Calculated properties

Formula & Symmetry & Case & Method & Remark & Result & measured \\
\hline
SrCr5S8 & Cm & - & r2SCAN & - & E_hull 35 meV per atom; cohesive energy 4.26 eV/atom; DOS at the Fermi level 0.27 per eV per atom; Sommerfeld parameter γ from the bare DOS at EF 9.0 mJ/(mol K²); ρ 3.94 g/cm^3 & - \\
WTiO3 (100) & C2/m & film thickness 10.4 Å & PBEsol+DMFT & - & electronic specific heat coefficient 6.135 mJ/(mol K²) & - \\
Pt3PdNi4 & P4/mmm & - & r2SCAN & - & E_hull 74 meV per atom; cohesive energy 5.00 eV/atom; DOS at the Fermi level 0.89 per eV per atom; Sommerfeld parameter γ from the bare DOS at EF 16.88 mJ/(mol K²); ρ 14.67 g/cm^3; E_form (SOC) -0.026 eV/atom & - \\
In7Ni4Y3 & C2/m & - & r2SCAN & - & E_hull 54 meV per atom; cohesive energy 3.85 eV/atom; DOS at the Fermi level 0.48 per eV per atom; Sommerfeld parameter γ from the bare DOS at EF 15.7 mJ/(mol K²); ρ 7.68 g/cm^3 & - \\
AgBa2TeO6 & I4/m & - & r2SCAN & - & vibrational entropy S_vib at T = 50 K 27 J/(mol K); vibrational entropy S_vib at T = 100 K 83 J/(mol K); vibrational entropy S_vib at T = 200 K 184 J/(mol K); vibrational entropy S_vib at T = 298 K 261 J/(mol K); vibrational entropy S_vib at T = 600 K 418 J/(mol K); vibrational entropy S_vib at T = 1000 K 541 J/(mol K) & - \\
Pu4LiF10 & P-1 & - & r2SCAN & - & E_hull 98 meV per atom; cohesive energy 5.24 eV/atom; DOS at the Fermi level 0.72 per eV per atom; Sommerfeld parameter γ from the bare DOS at EF 25.5 mJ/(mol K²); ρ 8.51 g/cm^3; E_form (SOC) -3.607 eV/atom & - \\
PtMo3N & Pm-3m & - & r2SCAN & - & E_hull 65 meV per atom; cohesive energy 5.76 eV/atom; DOS at the Fermi level 0.73 per eV per atom; Sommerfeld parameter γ from the bare DOS at EF 8.55 mJ/(mol K²); ρ 12.16 g/cm^3; E_form (SOC) -0.290 eV/atom & - \\
Ti59Zr24Co17 amorphous alloy (at.%) & - & - & r2SCAN & a learned potential made the glass & vibrational entropy at 300 K 4.09 k_B per atom; zero-point energy 30.7 meV per atom & - \\
Hf2Si & I4/mcm & - & a learned potential, harmonic, on a structure that the potential relaxed and DFT didn't & - & first phononic band gap edge ratio from a machine-learned interatomic potential (upper/lower, 1 when there is no gap) 1.61; vibrational zero-point energy calculated with a machine learning force field 35.0 meV per atom; vibrational entropy at 298 K from a machine-learning potential 95.1 J/(mol K) & - \\
W63B37 amorphous alloy (at.%) & - & - & r2SCAN & a learned potential made the glass & vibrational entropy at 300 K 3.15 k_B per atom; zero-point energy 55.3 meV per atom & - \\
CoCa2O4 & Immm & - & r2SCAN+U & - & E_hull 76 meV per atom; DOS at the Fermi level 0.24 per eV per atom; Sommerfeld parameter γ from the bare DOS at EF 3.92 mJ/(mol K²); ρ 4.24 g/cm^3 & - \\
CuHfLaAs3 & P21/m & - & r2SCAN & - & E_hull 23 meV per atom; cohesive energy 4.82 eV/atom; DOS at the Fermi level 0.38 per eV per atom; Sommerfeld parameter γ from the bare DOS at EF 5.34 mJ/(mol K²); ρ 7.44 g/cm^3; E_form (SOC) -1.025 eV/atom & - \\
Ti60Zr40 amorphous alloy & - & - & r2SCAN & a learned potential made the glass; some cells are partly ordered & vibrational entropy at 300 K 4.16 k_B per atom; zero-point energy 30.1 meV per atom & - \\
Al4Pt2Ru (0001) & R-3m & film thickness 13.7 Å & PBEsol+DMFT & - & electronic specific heat coefficient 6.692 mJ/(mol K²) & - \\
Rh2CoFe & P4/mmm & - & r2SCAN & - & E_hull 14 meV per atom; cohesive energy 5.19 eV/atom; DOS at the Fermi level 0.57 per eV per atom; Sommerfeld parameter γ from the bare DOS at EF 5.36 mJ/(mol K²); ρ 10.1 g/cm^3 & - \\
Zn3CoSc6 & P21/m & - & r2SCAN & - & E_hull 53 meV per atom; cohesive energy 3.61 eV/atom; DOS at the Fermi level 0.62 per eV per atom; Sommerfeld parameter γ from the bare DOS at EF 14.5 mJ/(mol K²); ρ 4.58 g/cm^3 & - \\
Ac4BCl5 & Immm & - & r2SCAN+rVV10 & - & E_hull 132 meV per atom; cohesive energy 4.74 eV/atom; DOS at the Fermi level 0.41 per eV per atom; Sommerfeld parameter γ from the bare DOS at EF 9.7 mJ/(mol K²); ρ 5.93 g/cm^3; E_form (SOC) -1.912 eV/atom & - \\
amorphous Si69Ca31 oxynitride with 52% N & - & - & r2SCAN+rVV10 & a learned potential made the glass & vibrational entropy at 300 K 1.72 k_B per atom; zero-point energy 95.6 meV per atom & - \\
YCaSe2 & P4/mmm & - & PET-OMAD-S (machine-learned potential) & - & entropy at 298.15 K 139.24 J/(mol K) & - \\
scheelite-type WBaO4 & I41/a & - & r2SCAN & - & heat capacity at constant volume (50 K) 35.4 J/(mol K); heat capacity at constant volume (100 K) 67.2 J/(mol K); heat capacity at constant volume (200 K) 99.0 J/(mol K); heat capacity at constant volume (298 K) 115.8 J/(mol K); heat capacity at constant volume (600 K) 137.4 J/(mol K); heat capacity at constant volume (1000 K) 144.6 J/(mol K) & heat capacity = 133.8 J/(mol K) (298 K) \\
YPtSi3 & P2/m & - & r2SCAN & - & E_hull 21 meV per atom; cohesive energy 5.58 eV/atom; DOS at the Fermi level 0.20 per eV per atom; Sommerfeld parameter γ from the bare DOS at EF 2.40 mJ/(mol K²); ρ 6.82 g/cm^3; E_form (SOC) -0.814 eV/atom & - \\
TiCuGaGe & P4/nmm & - & r2SCAN & - & E_hull 50 meV per atom; cohesive energy 4.16 eV/atom; DOS at the Fermi level 0.54 per eV per atom; Sommerfeld parameter γ from the bare DOS at EF 5.12 mJ/(mol K²); ρ 7.14 g/cm^3 & - \\
BaGe(AsO4)2 & C2/m & - & r2SCAN & - & heat capacity at constant volume (50 K) 40 J/(mol K); heat capacity at constant volume (100 K) 95 J/(mol K); heat capacity at constant volume (200 K) 172 J/(mol K); heat capacity at constant volume (298 K) 215 J/(mol K); heat capacity at constant volume (600 K) 270 J/(mol K); heat capacity at constant volume (1000 K) 288 J/(mol K) & - \\
Ag2RhLa8 & C2/m & - & r2SCAN & - & E_hull 41 meV per atom; cohesive energy 4.11 eV/atom; DOS at the Fermi level 0.97 per eV per atom; Sommerfeld parameter γ from the bare DOS at EF 25.2 mJ/(mol K²); ρ 6.98 g/cm^3 & - \\
AlHf3N & Cmcm & - & r2SCAN & - & E_hull 0.0 meV per atom; cohesive energy 6.54 eV/atom; DOS at the Fermi level 0.46 per eV per atom; Sommerfeld parameter γ from the bare DOS at EF 5.45 mJ/(mol K²); ρ 11.52 g/cm^3; E_form (SOC) -1.054 eV/atom & AlHf3N (phase not stated): density = 11.2 g/cm³ (ceramic) \\
Au3La3Si2 & Cmcm & - & r2SCAN & - & E_hull 71 meV per atom; cohesive energy 4.78 eV/atom; DOS at the Fermi level 0.49 per eV per atom; Sommerfeld parameter γ from the bare DOS at EF 9.28 mJ/(mol K²); ρ 8.92 g/cm^3; E_form (SOC) -0.885 eV/atom & - \\
Bi3Th4 & I-43d & - & r2SCAN+rVV10, quasi-harmonic to first order, at constant pressure, with the electrons' part, if any & - & r2SCAN isobaric heat capacity at room temperature 177.8 J/(mol K) & - \\
Zn17Ba2 & R-3m & - & r2SCAN & - & E_hull 75 meV per atom; cohesive energy 1.69 eV/atom; DOS at the Fermi level 0.34 per eV per atom; Sommerfeld parameter γ from the bare DOS at EF 15.4 mJ/(mol K²); ρ 6.93 g/cm^3 & - \\
Nb4Ge2CN & P-3m1 & - & r2SCAN & - & E_hull 86 meV per atom; cohesive energy 6.41 eV/atom; DOS at the Fermi level 0.36 per eV per atom; Sommerfeld parameter γ from the bare DOS at EF 6.72 mJ/(mol K²); ρ 7.91 g/cm^3 & - \\
NiSe & P42/mmc & - & PBEsol+DMFT & - & electronic specific heat coefficient 5.204 mJ/(mol K²) & - \\
GaAu2RhBa8 & Cmmm & - & r2SCAN & - & E_hull 60 meV per atom; cohesive energy 3.01 eV/atom; DOS at the Fermi level 0.82 per eV per atom; Sommerfeld parameter γ from the bare DOS at EF 23.2 mJ/(mol K²); ρ 4.80 g/cm^3; E_form (SOC) -0.392 eV/atom & - \\
AlPt6La2Si & Pmmn & - & r2SCAN & - & E_hull 46 meV per atom; cohesive energy 6.14 eV/atom; DOS at the Fermi level 0.47 per eV per atom; Sommerfeld parameter γ from the bare DOS at EF 11.0 mJ/(mol K²); ρ 12.55 g/cm^3; E_form (SOC) -1.085 eV/atom & - \\